First-principles data

At the r²SCAN+rVV10 level, cubic Co2MnSi(110) grown on monoclinic Ga2Se3(010) (remark: this method failed a lab check: work of separation) shows a work of separation of 1.67 J/m².
According to r²SCAN, K3NaV2O7 (C2/m) has a computed band gap of 3.83 eV.
At the PBE0 level, Hf on Si's site next to interstitial F in α-quartz SiO2 (P3221) (remark: the host may rearrange around Hf_Si–F_i(0); Hf_Si–F_i can rearrange into a lower defect) shows a transition level above valence band (0/-1) of 2.28 eV.
According to r²SCAN, Ba2S6TiZr (Fm-3m) (remark: doubtful: the gap is so narrow that the bands may be inverted) has a mean electron effective mass of 0.24 electron masses.
According to r²SCAN, GeNi2Y5 (I4/mcm) has a volume of 23.2 Å³ per atom.
At the HSE06 + SOC level, positive charge carriers (holes) in AlCu2GaS4 (I-4) shows a highest power factor over relaxation time (with a coefficient of at least 100 microvolt per K, 300 K) of 15 ×10¹⁰ W/(m K² s).
At the r²SCAN level, CaPdSi2Zn (I-4m2) shows a bulk modulus of 100 GPa.
At the r²SCAN level, CuGa2PdSr (I-4m2) shows a nearest neighbours (Cu–Ga) of 2.50 Å, a nearest neighbours (Pd–Ga) of 2.50 Å and a nearest neighbours (Sr–Pd) of 3.34 Å.
According to r²SCAN+U, CuNi3O4 (Cmmm) (300 K) has a median free path (heat carriers) of 71 nm, a median speed (heat carriers) of 3.3 km/s and a median lifetime (heat carriers) of 16 ps.
At the r²SCAN level, Cu3Ni2Sc4 (P-3m1) shows a mean Bader charge (Sc) of 1.45 e, a mean Bader charge (Ni) of -1.50 e and a mean Bader charge (Cu) of -0.94 e.
According to r²SCAN, Mo6Co6C (Fd-3m) has a states at the Fermi level of 0.70 per eV per atom.
At the r²SCAN level, In9Sr5 (R-3m) shows a reflectance (450 nm) of 62 %, a reflectance (550 nm) of 61 %, a reflectance (633 nm) of 61 % and a reflectance (650 nm) of 61 %.
According to HSE06, C3Ge3Si2 (Fmm2) has a computed smallest direct gap of 1.020 eV.
At the HSE06 level, the (110) surface plane of AlC2Hf (P4/mmm) (13.5 Å thick layer) shows a density of states within about 0.2 eV of the Fermi level of 0.477 states/eV per atom.
According to LDA, zircon-type YAsO4 (I41/amd) has a formation energy of -2.71 eV per atom.
According to r²SCAN, CoFe14Ir (Cmmm) has a sizes of spin moments (with spin-orbit coupling, Co) of 1.96 μB, a sizes of spin moments (with spin-orbit coupling, Ir) of 0.67 μB and a net spin moment (with spin-orbit coupling) of 40.24 μB per formula unit.